Computed values

Crystal & Symmetry & Theory & Result \\
\hline
ZrTiN & Cmmm & PET-MAD-S 1.6 (machine-learned potential) & unit cell volume (12 atoms) 170.4 Å³ \\
tetragonal NiYBC & P4/nmm & r²SCAN+rVV10 & unit cell volume 95.60 Å³; number of formula units Z 2 \\
hexagonal cesium magnesium triiodide & P6$_3$/mmc & r²SCAN+rVV10 & unit cell volume 400.7 Å³; number of formula units Z 2 \\
SnSi4Ge5 & R3m & GFN1-xTB (tight binding) & unit cell volume (hexagonal axes) 720.0 Å³; number of formula units Z 3; volume per atom 24.00 Å³ \\
monoclinic copper dialuminide & P2$_1$/m & mBEEF & unit cell volume (Z = 2) 84.81 Å³ \\
orthorhombic Al$_2$Sc$_3$B$_2$ & Cmmm & r²SCAN+rVV10 & unit cell volume 210.1 Å³; number of atoms in the cell 14 \\
Y2LaGaN & P4/mmm & OFR2 & unit cell volume (Z = 1) 112.1 Å³ \\
tetragonal Ge$_8$S$_3$Se$_4$Te & P4/mmm & DFT (r2SCAN) & unit cell volume 349.5 Å³; number of formula units Z 1 \\